First-principles data

Calculations on Na₃AlP₂ (Ibam, orthorhombic) with HSE06 yield a ΔE_f of -0.6 eV atom⁻¹.